DFT results

ZrTiPdSi3 [#38] | GGA-PBEsol | cell volume V: 187.8 Å³ | number of atoms in the cell: 12